## Br2La2Te (space group R-3m, #166)
vdW-DF3-opt2 results
conventional cell volume (hexagonal axes): 505.5 Å³
number of atoms in the cell: 15